Simulation summary

formula & space group & functional & result \\
\hline
IrTa(PO4)3 & P1 & DFT (r2SCAN) & mean Bader charge (Ir) 2.06 e; mean Bader charge (Ta) 3.17 e; mean Bader charge (P) 3.91 e; mean Bader charge (O) -1.41 e \\
Sc2ZnS & Cmcm & DFT (r2SCAN) & mean Bader charge (Sc) 1.54 e; mean Bader charge (Zn) -1.47 e; mean Bader charge (S) -1.62 e \\